Computed values

CoPdNi₄ (space group P3m1) (+1.2% uniaxial strain parallel to [112̄0]) was studied in r2SCAN meta-GGA, where its lowest zone-center optical phonon frequency (negative if imaginary) equals 62.42 cm-1.
Within HSE06 hybrid DFT, an O–vacancy defect pair (O_N–Vac_Al) in AlN (aluminum nitride) (remark: another spin is within 0.1 eV) is found to have a M_tot (q = +1) of 1 μB and a M_tot (q = 0) of 2 μB.
Within DFT (PBEsol), YAu5As (space group P4/mmm) (remark: without LO-TO splitting) is found to have a highest phonon wavenumber at q = 0 (without LO–TO splitting) of 178 cm-1.
Electron carriers in Si₂BAs (space group I4̄2d) was studied in HSE06+SOC, where its absolute Seebeck coefficient S(T = 900 K) at doping level N = 1e+18 cm⁻³ equals -141 uV/K, its absolute Seebeck coefficient S(T = 900 K) at doping level N = 1e+19 cm⁻³ equals -364 uV/K, its absolute Seebeck coefficient S(T = 900 K) at doping level N = 1e+20 cm⁻³ equals -207 uV/K and its absolute Seebeck coefficient S(T = 900 K) at doping level N = 1e+21 cm⁻³ equals -64 uV/K.